First-principles data

Cu$_{5}$Zr$_{3}$ (C2/c), compare: mixture | BEEF-vdW against the same mixture relaxed again | reaction energy for formation from competing phases with the BEEF-vdW functional 23 meV/atom